DFT results

DFT-r2SCAN predicts that SiC (P$\bar{6}$m2) has a volumetric mass density of 3.710 g cm⁻³, a mean NN distance of 2.082 angstrom, a cell parameter a of 2.849 angstrom, a unit-cell parameter c of 2.553 angstrom and a shortest interatomic distance involving Si of 2.082 angstrom. Experimentally, SiC (4H, P63mc) has a density of 3.2 g/cm³.
DFT-r2SCAN predicts that ZrHg$_{3}$ (Pm$\bar{3}$m) has a volumetric mass density of 13.43 g cm⁻³, a cohesive energy per atom of 1.89 eV atom⁻¹ and an electronic DOS g(E$_{F}$) of 0.805 per eV per atom.